cubic strontium fluoride by r²SCAN shifted to the HSE06 gap → direct absorption onset at α = 10 μm⁻¹ 9.66 eV, α at 589 nm (direct transitions only) 0.00 per μm, ideal PCE at 0.5 μm absorber thickness (direct transitions only) 0.0 %
Cs4HF3 in Pm-3m, cubic by r²SCAN+rVV10 shifted to the HSE06 gap → direct absorption onset at α = 10 μm⁻¹ 5.19 eV, α at 589 nm (direct transitions only) 0.00 per μm, ideal PCE at 0.5 μm absorber thickness (direct transitions only) 0.1 %
Cs2SrPbCl6 in Fm-3m, cubic by r²SCAN shifted to the HSE06 gap with spin–orbit coupling → direct absorption onset at α = 10 μm⁻¹ 4.61 eV, α at 589 nm (direct transitions only) 0.00 per μm, ideal PCE at 0.5 μm absorber thickness (direct transitions only) 0.0 %
ReO3-type uranium(VI) oxide by r²SCAN shifted to the HSE06 gap → direct absorption onset at α = 10 μm⁻¹ 4.09 eV, α at 589 nm (direct transitions only) 0.00 per μm, ideal PCE at 0.5 μm absorber thickness (direct transitions only) 0.0 %
ordered Hg0.75Cd0.25F2 in Pm-3m, cubic by r²SCAN shifted to the HSE06 gap → direct absorption onset at α = 10 μm⁻¹ 4.87 eV, α at 589 nm (direct transitions only) 0.00 per μm, ideal PCE at 0.5 μm absorber thickness (direct transitions only) 0.5 %
Li4PbCu3F12 in Im-3, cubic by r²SCAN shifted to the HSE06 gap → direct absorption onset at α = 10 μm⁻¹ 7.19 eV, α at 589 nm (direct transitions only) 0.00 per μm, ideal PCE at 0.5 μm absorber thickness (direct transitions only) 0.0 %